DFT results

With r²SCAN, we obtain for rhombohedral Mg$_4$NiAu$_2$ [R$\bar{3}$m] an average atomic basin volume of magnesium from Bader analysis of 6.4 Å^3, an average atomic basin volume of nickel from Bader analysis of 20.6 Å^3 and an average atomic basin volume of gold from Bader analysis of 40.0 Å^3. With r²SCAN, we obtain for tetragonal ordered ScSe$_{0.8}$S$_{0.2}$ [I4/m] a 11 component of the elastic stiffness tensor in Voigt notation of 166 GPa, a 12 component of the elastic stiffness tensor in Voigt notation of 51.1 GPa, a 13 component of the elastic stiffness tensor in Voigt notation of 32.8 GPa, a 33 component of the elastic stiffness tensor in Voigt notation of 212 GPa, a 44 component of the elastic stiffness tensor in Voigt notation of 35.9 GPa and a 66 component of the elastic stiffness tensor in Voigt notation of 44.8 GPa. Calculations on triclinic CrTi$_6$O$_{12}$ [P$\bar{1}$] with HSE06 yield an electronic dielectric constant of 6.25, a refractive index (RI) of 2.50, a Δn of 0.140, a reflectance R (hν < E$_g$) of 0.184 and an electronic polarisability of 29.1 Å³ per formula unit. With r²SCAN + SOC, we obtain for monoclinic CrNbO$_4$ [P2/c] a m$_{orb}$(Cr) for M ∥ b of -0.028 Bohr magnetons. Calculations on monoclinic Gd$_2$Zr$_2$O$_7$ [C2/m] (T/K = 600) with r²SCAN yield a phonon thermal conductivity in the a direction inside one 100 nm grain of 2.5 W/(m K), a lattice contribution to the thermal conductivity along b within one grain of size 100 nm of 2.0 W/(m K) and a lattice thermal conductivity κ$_L$ of an individual 100 nm crystallite along the c axis of 2.0 W/(m K). With MS1, we obtain for the point defect Ru$_{Fe}$ (next to 4 Fe and 8 Ni) in tetragonal Fe$_5$Ni$_4$ [I4/mmm] (1 in every 15 substituted) (remark: doubtful: it includes the strain energy of another functional's geometry) a substitutional energy of 0.51 eV. With LDA, we obtain for LiPdH [P4/mmm] an electronic density of states near the Fermi level (within about 0.4 eV) of 0.142 states/eV per atom. Calculations on a (1 1 0)-oriented monoclinic LiNdO$_2$ surface [P2$_1$/c] with r²SCAN yield a γ$_{surf}$ of 0.99 J/m^2. Calculations on monoclinic Al(OH)$_2$Br·2H$_2$O [C2/c] with r²SCAN + SOC yield a spin splitting of the valence band of 0.00 meV, a valence-band spin-splitting strength α$_v$ of 0.00 eV Å, a spin-orbit-induced spin splitting in the conduction band of 0.00 meV and a conduction-band spin-splitting coefficient α of 0.00 eV Å. With r²SCAN, we obtain for orthorhombic Sc$_6$Rh$_5$Pt [Cmmm] a bulk modulus B$_0$ of 150 GPa. Calculations on hexagonal ordered Ta$_{0.25}$Nb$_{0.75}$Te$_2$ [P$\bar{6}$m2] with r²SCAN+rVV10 yield a mass density of 7.45 g/cm3. Calculations on trigonal Sn$_2$NiF$_6$ [P$\bar{3}$] (FM ordering) with rVV10 yield a bulk modulus B$_0$ of 43 GPa. With r²SCAN+U, we obtain for NiMn2Sb2O10 [P42/mnm] a bulk modulus B$_0$ of 219 GPa. With r²SCAN, we obtain for monoclinic Mg$_8$RuZn$_2$ [C2/m] a plasma energy ħω_p of 4.50 eV, an rms Fermi velocity ⟨v_F²⟩^(1/2) of 5.79 ×10⁵ m/s, a resistivity–mean free path product (ρλ) of 15.0 ×10⁻¹⁶ Ω m², an ω$_p$,min of 3.60 eV, a largest principal plasma frequency of 4.91 eV and a ρ × λ (best axis) of 13.0 ×10⁻¹⁶ Ω m². With r²SCAN, we obtain for trigonal Rb$_3$TlRu$_2$O$_8$ [P$\bar{3}$m1] a shortest Ru–O bond length of 1.74 Å, a shortest Tl–O bond length of 2.65 Å and a shortest Rb–O bond length of 2.70 Å. Calculations on the interface of LaAl$_{0.25}$Y$_{0.75}$O$_3$ with LaScO$_3$, coherently strained to (001)-oriented LaScO$_3$ with a dielectric-dependent hybrid + SOC (remark: this method failed a lab check: barrier for electrons) yield a CBM of LaScO$_3$ relative to LaAl$_{0.25}$Y$_{0.75}$O$_3$ of -0.551 eV. With r²SCAN+rVV10, we obtain for 2H-WSe$_2$ a mass-specific heat capacity at 300 K of 0.203 kJ/(kg K). With r²SCAN+DMFT at 600 K with a fixed double counting, paramagnetic, we obtain for tetragonal Tm$_4$Mn$_4$Sn$_7$ [I4/mmm] (remark: 4f levels left out; 4f moments left out) an E$_g$ (DMFT, paramagnetic) of 0.0 eV, a maximum DMFT instantaneous local moment √⟨m_z²⟩ of 3.45 Bohr magnetons and a maximum single-axis long-lived local moment of the paramagnetic phase from DMFT of 3.22 Bohr magnetons. With r²SCAN, we obtain for tetragonal ZrSnTe [P4/nmm] an electron-phonon coupling parameter λ$_{ep}$ of 0.12, a percentage of the electron-phonon coupling constant λ from the three lowest branches of 17 %, a superconducting critical temperature T$_c$ of 0.00 K, a T$_c$^aniso of 0.00 K, an electronic heat capacity coefficient renormalised by electron-phonon coupling of 1.4 mJ/(K² mol of formula units) and a D(E$_F$) including both spins of 0.18 per eV per atom. With r²SCAN, we obtain for Y3RhPd [P-1] a 11 component of the elastic stiffness tensor in Voigt notation of 117 GPa, a 12 component of the elastic stiffness tensor in Voigt notation of 65.0 GPa, a 13 component of the elastic stiffness tensor in Voigt notation of 69.6 GPa, a 22 component of the elastic stiffness tensor in Voigt notation of 109 GPa, a 23 component of the elastic stiffness tensor in Voigt notation of 64.4 GPa and a 33 component of the elastic stiffness tensor in Voigt notation of 99.0 GPa. Calculations on Pm on Ca's site in SrCaZnP2 [Cmc21] (in the growth that favours it most) with r²SCAN with HSE06 band edges yield a formation energy at the VBM for charge state +1 of -0.13 eV and a formation energy at the VBM for charge state 0 of 0.84 eV. Calculations on tetragonal SrMgO$_2$ [P4/nmm] with LDA (remark: doubtful) yield a directionally averaged hole effective mass (harmonic mean) of 1.435 m₀. Calculations on hexagonal LaCuZn$_4$ [P$\bar{6}$m2] with r²SCAN yield a bare intraband plasma frequency ħω_p of 4.76 eV, a minimum unscreened plasma energy over polarizations of 4.49 eV, a lowest plasmon frequency of 12.14 eV, a LSPR quality factor −ε′/ε″ (λ = 633 nm) of 0.07, an absorptance averaged over the solar spectrum in the opaque limit of 37 % and a daylight transmittance of a 10 nm film of 18 %. With r²SCAN, we obtain for tetragonal SrAuZn$_2$Al [I4mm] an interband imaginary permittivity ε″ at 3 eV of 5.7 and an interband imaginary permittivity ε″ at 5 eV of 4.2. Calculations on cubic Nb$_7$Ge [Pm$\bar{3}$] with r²SCAN yield a volume per atom of 17.7 Å^3/atom. Calculations on S vacancy in In2Se2S [C2/m] with DD-RSH-CAM (remark: further charges may be stable; The perfect crystal gains by a distortion that a defect or a carrier set off in another calculation, so it is probably unstable at 0 K, and these numbers are for the undistorted form) yield a transition level (2+/0) above E$_v$ of 1.31 eV and a transition level (2+/0) below E$_c$ of 1.05 eV. Calculations on tetragonal ordered SrS$_{0.5}$Se$_{0.5}$ [P4/mmm] ((110) biaxial strain, ε = -2.25%) with PET-OMat-S+D3(BJ) (machine-learned potential) yield a strain energy E$_s$ of 12.27 meV atom⁻¹ and a ⟨σ$_∥$⟩ (tension positive) of -3.284 GPa. Calculations on ScBiO3 [Cc] (-3% biaxial strain in the (001) plane) with PBEsol yield a length of lattice vector a of 9.532 Å, a lattice parameter b of 5.609 Å, a c-axis lattice parameter of 10.13 Å, a mass density of 7.754 g/cm3, an average nearest-neighbor distance of 2.100 Å and a smallest first-neighbour distance of bismuth of 2.202 Å. With PBEsol, we obtain for monoclinic BaPd$_2$Sn$_2$ [C2/m] a volume per atom of 24.5 Å^3/atom. Calculations on tetragonal MgSO$_4$ [I$\bar{4}$] with HSEsol yield a calculated E$_{gap}$ of 7.49 eV. Calculations on rhombohedral TlPbBr$_3$ [R3c] with r²SCAN+rVV10 yield a shortest Pb–Br bond length of 2.98 Å and a shortest Tl–Br bond length of 3.31 Å. Calculations on rhombohedral AuScO$_2$ [R$\bar{3}$m] (lattice parameters set to AgScO$_2$ values) with SevenNet-l3i5 (machine-learned potential) yield a C44 of 21.92 GPa, a Poisson's ratio (Hill) of 0.365, a longitudinal sound velocity v$_l$ (polycrystalline) of 4.745 km/s, an isotropic aggregate V$_S$ of 2.187 km/s and a Θ$_D$ (elastic) of 302.8 K.